Crystal, Space group, Functional, Result
Mn-Fe-Al-Pb compound Mn4Fe2AlPb, "I4/mmm, no. 139", SevenNet-0 (machine-learned potential), cell volume (16 atoms) 215.6 Å³; volume per atom 13.48 Å³
BaLaScO4, I4mm, SevenNet-0+D3(BJ) (machine-learned potential), cell volume 214.9 Å³; number of atoms in the cell 14; volume per atom 15.35 Å³
Li4Ba2AsP3, Amm2, DFT (PBEsol), cell volume (20 atoms) 401.1 Å³
Ni(BF4)F2, "P-1, no. 2", r2SCAN+U, cell volume 209.8 Å³; number of formula units Z 2
Cu2InGaTe4, Amm2, DFT (PBEsol), cell volume 450.8 Å³; number of atoms in the cell 16
silver chromium oxide Ag2CrO2, "P-3m1, no. 164", r2SCAN meta-GGA, cell volume 65.15 Å³; number of atoms in the cell 5
orthorhombic perovskite ScAlO3, -, DFT (PBEsol), cell volume 185.5 Å³; number of formula units Z 4
LiMn3Fe4O12, Im-3, PBE+U, cell volume 414.8 Å³; number of formula units Z 2
Nb-Co-Al compound NbCo2Al3, "P4/mmm, no. 123", r2SCAN meta-GGA, cell volume 78.05 Å³; number of atoms in the cell 6
Zr-Ag compound ZrAg5, "P4/mmm, no. 123", r2SCAN meta-GGA, cell volume (Z = 1) 108.5 Å³; volume per atom 18.09 Å³
Zr-Co-Ni-Al compound Zr3CoNi2Al3, "P-62m, no. 189", HSE06 hybrid DFT, cell volume 140.8 Å³; number of atoms in the cell 9
BeO, F-43m, Tersoff (force field), cell volume 59.32 Å³; number of atoms in the cell 8
PbMg2H6, P4/mmm, r2SCAN meta-GGA, cell volume 114.4 Å³; number of formula units Z 1
Ti-Fe-Ga compound Ti3Fe2Ga3, "P-62m, no. 189", r2SCAN meta-GGA, cell volume 113.7 Å³; number of atoms in the cell 8
Mg2Si2As3P, "C2, no. 5", HSE06 hybrid DFT, cell volume (16 atoms) 363.5 Å³
Mg3As2O8, "P2_1/c, no. 14", PBE+D3(BJ), cell volume (Z = 2) 353.1 Å³